First-principles data

LaEuI₄ (space group C2/c, monoclinic), at a temperature of 300 K
functional: r²SCAN+rVV10
median free path (heat carriers): 12 nm
median speed (heat carriers): 1.5 km/s
median lifetime (heat carriers): 7.4 ps